orthorhombic ZrPdAu2 in Pmmn, No. 59 was studied in r²SCAN, where its heat of formation equals -0.67 eV per atom.

Within HSE06, Be on B's site next to interstitial H in BN in F-43m is found to have a metastable charge-state transition level (0/-1) referenced to the VBM of 5.58 eV, a metastable charge-state transition level (0/-1) under the CBM of 0.21 eV, a metastable charge-state transition level (-1/-2) referenced to the VBM of 4.41 eV and a metastable charge-state transition level (-1/-2) under the CBM of 1.39 eV.

Within r²SCAN, tetragonal V2MoNi in P4/mmm, No. 123 (remark: metallic, and in good metals electrons carry most of the heat) is found to have a Pugh ratio (K/G) of 2.35, a longitudinal sound velocity of 6.36 km/s, a shear wave velocity of 3.31 km/s, a Debye velocity of 3.71 km/s, a Debye characteristic temperature of 466 K and a minimum lattice thermal conductivity of 1.3 W/m-K.

Within r²SCAN, orthorhombic CrAlB in Cmcm, No. 63 is found to have a volume of 10.1 Å³ per atom.

Fe3RhIr12 in P4/mmm was studied in r²SCAN, where its modulus of the Fe atomic spin moment with SO coupling equals 3.21 μ_B.

Within r²SCAN, cubic Ba2SrWO6(100) in Fm-3m, No. 225 is found to have a surface formation energy of 0.92 J/m².

Within r²SCAN+rVV10, Ba2MgSi2O7 in C2/c is found to have a shear elastic modulus of 37 GPa and an elastic modulus of 97 GPa.

Within r²SCAN, cubic Li3Fe4Ir8Si(100) in Pm-3m, No. 221 is found to have a surface formation energy of 2.37 J/m².

orthorhombic KMnO4(100) in Pnma, No. 62 (KO-terminated, with O beneath, from the bulk band edges) was studied in r²SCAN, where its surface IP equals 7.09 eV.

BaZnF4 in Cmc21 was studied in r²SCAN, where its Bader volume averaged over Ba sites equals 23.4 Å3, its Bader volume averaged over Zn sites equals 8.6 Å3 and its Bader volume averaged over F sites equals 14.2 Å3.

orthorhombic HBO2 in Pna2_1, No. 33 was studied in r²SCAN+rVV10, where its crystal density equals 2.70 g/cm³ and its cohesive energy of the solid equals 5.58 eV per atom. Measurements on HBO2 (metaborite, cubic, P-43n) find a density of 2.489 g/cm³ (calculated from X-ray cell).

Within r²SCAN+U, monoclinic CuTi(PO4)2 in P2_1/m, No. 11 is found to have a volume of 11.7 Å³ per atom.

Within G0W0 with spin-orbit coupling, rhombohedral ordered MgSe0.5S0.5 in R-3m, No. 166 is found to have a calculated E_gap of 3.76 eV.

triclinic HgAuF5 in P-1, No. 2 was studied in HSE06, where its calculated direct band gap equals 3.79 eV, its bandgap calculated with spin–orbit coupling (SOC) equals 3.07 eV and its calculated spin-orbit-corrected direct band-gap energy equals 3.59 eV.

triclinic C11H12Cl2 in P-1, No. 2 was studied in r²SCAN+rVV10, where its energy separation between the two highest valence bands equals 0.03 eV.

Within r²SCAN, tetragonal AlGaTe5 in I-4, No. 82 is found to have a volume of 33.0 Å³ per atom.

The point defect As_Se in orthorhombic RbErZnSe3 in Cmcm, No. 63 was studied in r²SCAN+rVV10, against HSE06's band edges (remark: 4f levels left out), where its acceptor charge transition level referenced to the VBM equals 0.86 eV and its depth of the defect's deepest level from the nearer band edge equals 0.86 eV.

monoclinic VOF in P2_1, No. 4 (at a temperature of 600 K) was studied in r²SCAN+U, where its κ_L along a in a single 100 nm grain equals 4.3 W/m-K, its lattice thermal conductivity κ_L of an individual 100 nm crystallite along the b axis equals 4.7 W/m-K and its intragrain lattice thermal conductivity along c for a grain size of 100 nm equals 7.0 W/m-K.

Within r²SCAN and r²SCAN+rVV10, trigonal ordered Mg0.5Zn0.5Se in P3m1, No. 156 (remark: signs depend on the cell's orientation) is found to have a linear electrooptic coefficient r22 (electronic only) of 1.20 pm/V, a linear electrooptic coefficient r33 (electronic only) of 1.07 pm/V, a linear electrooptic coefficient r13 (electronic only) of -0.63 pm/V and a linear electrooptic coefficient r51 (electronic only) of -0.64 pm/V.

Hole carriers in orthorhombic BaCeO3 in Imma, No. 74 was studied in HSE06 + spin-orbit coupling, where its maximum S²σ/τ at room temperature equals 11 ×10¹⁰ W/(m K² s), its maximum S²σ/τ at 600 K equals 31 ×10¹⁰ W/(m K² s) and its maximum S²σ/τ at 900 K equals 48 ×10¹⁰ W/(m K² s).

Within r²SCAN+rVV10, monoclinic CoAsS3 in C2/m, No. 12 (fixed CoPS3 cell) is found to have a N(E) within ~0.2 eV of E_F of 0.120 states/eV per atom.

Within r²SCAN, orthorhombic Cu2MnSiSe4 in Pmn2_1, No. 31 (at a temperature of 300 K) is found to have an upper cut-off frequency enclosing 50% of the integrated spectral thermal conductivity κ(ω) of 30 cm-1 and an upper cut-off frequency enclosing 90% of the integrated spectral thermal conductivity κ(ω) of 66 cm-1.

Within r²SCAN, rhombohedral NaSn2(AsO4)3 in R-3c, No. 167 is found to have an effective mass of holes in the a–b plane of 1.8 m₀ and an effective hole mass along the crystallographic c axis of 6.9 m₀.

tetragonal Hf2Ni2InBi in I-42d, No. 122 was studied in r²SCAN, where its maximum thickness-shear-mode (TSM) coupling coefficient k² equals 0.3 %, its thin-film piezo coefficient e31f (max.) equals 0.25 C m⁻² and its maximum thin-film energy harvesting figure of merit equals 0.27 GPa.

triclinic LiW2O4Br5 in P-1, No. 2 was studied in r²SCAN+rVV10, where its magnetization M equals 0.00 μB/atom.

tetragonal Sr2MgRh3Zn4 in P-4m2, No. 115 was studied in r²SCAN, where its real part of the dielectric function at 633 nm equals -5.6 and its imaginary permittivity ε″ at 633 nm equals 16.

monoclinic W2ReRh3 in P2/c, No. 13 was studied in r²SCAN, from the Fermi surface, where its mean intraband plasma frequency equals 5.27 eV.

cubic MnTe in F-43m, No. 216 was studied in r²SCAN, where its magnetization M equals 0.00 μB/atom.

monoclinic Ca4Sn2S3O5 in Pm, No. 6 (under biaxial strain of +0.5% in the (001) plane) was studied in PBEsol, where its volume equals 17.3 Å³ per atom.

Within PBEsol+DMFT, the (010) surface of CrZrTaC3 in Imm2 (4.5 Å film) is found to have a maximum long-time d-shell magnetic moment in the paramagnetic phase of 1.911 μ_B and a max. instantaneous d moment of 2.598 μ_B.

AsTeSe in C2/m was studied in HSE06 + spin-orbit coupling, where its thermoelectric power of the undoped crystal along its lowest-resistivity direction at room temperature equals 291 μV/K, its thermoelectric power of the undoped crystal along its lowest-resistivity direction at 600 K equals 236 μV/K, its thermoelectric power of the undoped crystal along its lowest-resistivity direction at 900 K equals 196 μV/K, its 600 K undoped thermopower along the axis of second-highest σ equals 59 μV/K and its 900 K undoped thermopower along the axis of second-highest σ equals 113 μV/K.

the AlGaAs (Al content 56.25%)–HgZnS (Hg content 50%) heterointerface, strained to Al0.5625Ga0.4375As (110) was studied in HSE06 + spin-orbit coupling, where its hole barrier from Al0.5625Ga0.4375As into Hg0.5Zn0.5S equals 0.777 eV, its calculated energy gap of Al0.5625Ga0.4375As equals 1.957 eV and its calculated energy gap of Hg0.5Zn0.5S equals 1.564 eV.